Calculations on LiMgPtSb (F-43m) (compare: mixture) with LDA against the same mixture yield an energy in LDA above the mixture of its competing phases of 88 meV per atom.
Calculations on Be2SiS4 (I-42m) (compare: mixture) with LDA against the same mixture yield an energy in LDA above the mixture of its competing phases of 19 meV per atom.
With LDA against the same mixture, we obtain for Y2InAs (Cmcm) (compare: mixture) an energy in LDA above the mixture of its competing phases of 25 meV per atom.
Calculations on PdBe12 (I4/mmm) (compare: mixture) with LDA against the same mixture yield an energy in LDA above the mixture of its competing phases of 92 meV per atom.
Calculations on Ca3GaN (Pm-3m) (compare: mixture) with LDA against the same mixture yield an energy in LDA above the mixture of its competing phases of 50 meV per atom.
Calculations on LaRu3B2 (P6/mmm) (compare: mixture) with LDA against the same mixture yield an energy in LDA above the mixture of its competing phases of 0.0 meV per atom.
Calculations on LaCuBi2 (P4/nmm) (compare: mixture) with LDA against the same mixture yield an energy in LDA above the mixture of its competing phases of -48 meV per atom.
With LDA against the same mixture, we obtain for Hf3Ni3Sb4 (I-43d) (compare: mixture) an energy in LDA above the mixture of its competing phases of -2 meV per atom.